Compound & Space group & Method & Unit cell volume [Å³] & Number of formula units Z \\
\hline
tetragonal K$_{2}$PtH$_{4}$ & I4/mmm & DFT-PBE & 265.2 & 2 \\